DFT results

compound & symmetry & functional & result \\
\hline
TaMo$_{2}$Pt & P4$_{2}$/mmc, #131 & EAM (force field) & cell volume (8 atoms) 132.6 Å³ \\
CaNi$_{2}$Si$_{2}$ & I4/mmm, #139 & DFT-LDA & cell volume 144.0 Å³; number of formula units Z 2 \\
SrCaBiI & R3m, #160 & PET-OMAD-S (machine-learned potential) & cell volume (hexagonal axes) 440.8 Å³; number of formula units Z 3 \\
Mo$_{5}$Cr$_{4}$ & I4/mmm, #139 & r²SCAN & cell volume (Z = 2) 260.6 Å³; volume per atom 14.48 Å³ \\
Heusler Ni2TiGa & Fm-3m & rVV10 & cell volume 207.2 Å³; number of formula units Z 4 \\
Fe$_{3}$Co$_{2}$Pt & P$\bar{3}$m1, #164 & EAM (force field) & cell volume 68.83 Å³; number of formula units Z 1 \\
KLaTi$_{2}$O$_{6}$ & Amm2, #38 & MACE-MPA-0 (machine-learned potential) & cell volume (Z = 2) 245.5 Å³ \\
Ag$_{7}$Hg$_{4}$AlSn$_{3}$MoTe$_{8}$Se$_{8}$ & P1, #1 & r²SCAN+rVV10 & cell volume (32 atoms) 933.4 Å³ \\
TiPdAu & I4mm & SOGGA & cell volume 92.69 Å³; number of atoms in the cell 6 \\
W$_{2}$Al$_{3}$C$_{5}$ & R$\bar{3}$m, #166 & GGA-PBEsol & cell volume (hexagonal axes, Z = 3) 297.8 Å³; volume per atom 9.928 Å³ \\
Al$_{2}$PSb & R$\bar{3}$m, #166 & r²SCAN & cell volume (hexagonal axes) 234.7 Å³; number of formula units Z 3 \\
stannite Cu$_{2}$HgSiTe$_{4}$ & I$\bar{4}$2m, #121 & PET-OMAD-S (machine-learned potential) & cell volume 440.2 Å³; number of formula units Z 2 \\
Ga$_{5}$Al$_{3}$P$_{5}$As$_{3}$ & P3m1, #156 & PET-OMAD-S (machine-learned potential) & cell volume 338.6 Å³; number of formula units Z 1 \\
Nb$_{5}$Ir & P2/m, #10 & HSE12s & cell volume (6 atoms) 101.8 Å³ \\
ZrPd3Si2 & P6/mmm & r²SCAN & cell volume 95.60 Å³; number of atoms in the cell 6; volume per atom 15.93 Å³ \\
Ta$_{2}$VIr$_{3}$Ge$_{3}$ & Imm2, #44 & r²SCAN & cell volume 311.9 Å³; number of atoms in the cell 18 \\
BiSnTe & P$\bar{3}$m1, #164 & r²SCAN & cell volume 197.6 Å³; number of atoms in the cell 6 \\
ZrVSi$_{2}$ & Pmmm, #47 & GGA-PBEsol & cell volume (Z = 1) 60.27 Å³ \\
Fr$_{2}$TlInBr$_{6}$ & Fm$\bar{3}$m, #225 & PET-MAD-S 1.6+D3(BJ) (machine-learned potential) & cell volume 1535 Å³; number of atoms in the cell 40; volume per atom 38.38 Å³ \\
RbSr2NpO6 & P21/c & r²SCAN & cell volume (20 atoms) 351.4 Å³ \\
B$_{7}$P$_{4}$Sb$_{3}$ & R3m, #160 & r²SCAN & cell volume (hexagonal axes, 42 atoms) 604.0 Å³; volume per atom 14.38 Å³ \\
LiMgTiNbO$_{6}$ & R3, #146 & r²SCANh & cell volume (hexagonal axes) 317.1 Å³; number of formula units Z 3; volume per atom 10.57 Å³ \\
MgNiTh$_{2}$N$_{4}$ & Pmm2, #25 & HSE12s & cell volume (8 atoms) 119.0 Å³; volume per atom 14.88 Å³ \\
LaNiSi & P4/nmm, #129 & r²SCAN+rVV10 & cell volume 118.9 Å³; number of atoms in the cell 6; volume per atom 19.82 Å³ \\
YHfFe$_{10}$ & Pmmm, #47 & r²SCAN & cell volume 171.4 Å³; number of atoms in the cell 12 \\
GePb$_{2}$SiC$_{3}$Sn & P1, #1 & HSEsol & cell volume (8 atoms) 139.4 Å³; volume per atom 17.43 Å³ \\
ThVC$_{2}$ & P6$_{3}$/mmc, #194 & r²SCAN & cell volume (8 atoms) 103.8 Å³ \\
Cd$_{2}$Sn$_{2}$PAs$_{3}$ & C2, #5 & DFT-LDA & cell volume 422.6 Å³; number of atoms in the cell 16 \\
AlAsO$_{4}$ & I4$_{1}$/amd, #141 & r²SCAN & cell volume 235.4 Å³; number of atoms in the cell 24 \\
Fr$_{2}$NaGaCl$_{3}$F$_{3}$ & Fmm2, #42 & optB88-vdW & cell volume 958.5 Å³; number of atoms in the cell 40 \\
MgZn$_{7}$S$_{6}$Se$_{2}$ & P3m1, #156 & PET-OMAD-S (machine-learned potential) & cell volume 326.3 Å³; number of formula units Z 1 \\
W$_{4}$Nb$_{3}$Mo & Cm, #8 & DFT-LDA & cell volume (16 atoms) 255.3 Å³; volume per atom 15.96 Å³ \\